Crystal  Space group  Theory  Remark  Result
Ce₂RuInO₆  P4/mmm, No. 123  PBEsol  doubtful  unit cell volume 127.7 Å³; number of atoms in the cell 10
Sc₄In₃N₇  I4/mmm, No. 139  mBEEF  -  unit cell volume 336.7 Å³; number of atoms in the cell 28
Y₂Ni₃IrP₄  P4̄m2, No. 115  r2SCAN  -  unit cell volume 146.4 Å³; number of formula units Z 1; volume per atom 14.64 Å³
AlSnCu  Ima2, No. 46  HSE06  -  unit cell volume 211.6 Å³; number of atoms in the cell 12
BaCaZr2O6  P4/mmm  PBEsol  -  volume of the unit cell 142.0 Å³; number of formula units Z 1; volume per atom 14.20 Å³
Ti₃MoRh₂  P4/mmm, No. 123  r2SCAN  -  volume of the unit cell (6 atoms) 90.22 Å³; volume per atom 15.04 Å³
chromium vanadate (CrVO₄)  Pmn2₁, No. 31  PBEsol  -  cell volume V 124.3 Å³; number of atoms in the cell 12
rock-salt TaC  Fm-3m  PBE  -  volume of the unit cell (Z = 4) 89.60 Å³
titanium monoboride (TiB)  Pnma, No. 62  PBEsol  -  cell volume V (8 atoms) 83.22 Å³; volume per atom 10.40 Å³
Y₄Au₃Li  P4/mmm, No. 123  HSE06  -  unit cell volume 190.4 Å³; number of formula units Z 1; volume per atom 23.80 Å³
CaCu2Se2  P-3m1  r2SCANh  -  cell volume (5 atoms) 98.00 Å³; volume per atom 19.60 Å³
In₂GaAs₃  P4̄m2, No. 115  PET-OMAD-S+D3(BJ) (machine-learned potential)  -  cell volume 306.3 Å³; number of formula units Z 2; volume per atom 25.53 Å³
Na₂LuO₂  R3̄m, No. 166  r2SCAN+rVV10  -  cell volume V (hexagonal axes) 251.0 Å³; number of formula units Z 3; volume per atom 16.73 Å³
SnGeS₂  P2/m, No. 10  rev-vdW-DF2  -  unit cell volume 184.5 Å³; number of atoms in the cell 8
Ta₅Ge₃  I4/mcm, No. 140  vdW-DF3-opt2  -  cell volume (Z = 4) 527.7 Å³; volume per atom 16.49 Å³
RbMgP₃O₆  R3, No. 146  PBEsol  -  volume of the unit cell (hexagonal axes) 536.1 Å³; number of atoms in the cell 33